First-principles data

Co2HfMoSi2 in P21/m, no. 11; r2SCAN+rVV10; unit cell volume: 157.9 Å³; number of formula units Z: 2; volume per atom: 13.16 Å³
ZrS3 in P21/m; rev-vdW-DF2; unit cell volume (Z = 2): 166.1 Å³; volume per atom: 20.76 Å³
Na4InSbO6 in C2; r2SCAN meta-GGA; unit cell volume (24 atoms): 290.2 Å³
MnSiSm in P4/nmm, no. 129; r2SCAN meta-GGA (remark: doubtful: it relaxed to a cell whose proportions differ from the given one's by over 8%); unit cell volume: 127.5 Å³; number of formula units Z: 2; volume per atom: 21.24 Å³
CdDy2Ge4O12 in P-1, no. 2; r2SCAN meta-GGA; unit cell volume (Z = 1): 264.3 Å³
GaPS2Se2 in C2; r2SCAN meta-GGA; unit cell volume: 298.4 Å³; number of formula units Z: 2
CuPtS2 in Pnnm, no. 58; r2SCAN+rVV10; unit cell volume: 278.4 Å³; number of formula units Z: 4
C2PbSi2Sn in Cm, no. 8; DFT (PBE); unit cell volume (24 atoms): 458.6 Å³
ordered Mg0.5Zn0.5S0.5Se0.5 in Pmm2, no. 25; LAK; unit cell volume: 93.05 Å³; number of atoms in the cell: 4
ZrPt2 in Pnma; r2SCAN meta-GGA; unit cell volume: 205.7 Å³; number of formula units Z: 4; volume per atom: 17.14 Å³
caesium hafnium chloride (Cs2HfCl6) in P-3m1, no. 164; HSE06 hybrid DFT; unit cell volume: 296.2 Å³; number of formula units Z: 1; volume per atom: 32.91 Å³
Ge2S6SiSnTe2 in P1, no. 1; DFT (PBEsol); unit cell volume: 323.2 Å³; number of formula units Z: 1
SnSi5C6 in Cm; GFN1-xTB (tight binding); unit cell volume: 276.7 Å³; number of atoms in the cell: 24; volume per atom: 11.53 Å³
MnNiS2 in I-42d, no. 122; r2SCAN meta-GGA; unit cell volume (Z = 4): 296.3 Å³; volume per atom: 18.52 Å³
Br2Cs2I2Pd in Pmm2, no. 25; r2SCAN+rVV10; unit cell volume: 312.2 Å³; number of atoms in the cell: 7
NaSn2 in Fmmm; DFT (PBEsol); unit cell volume: 323.9 Å³; number of formula units Z: 4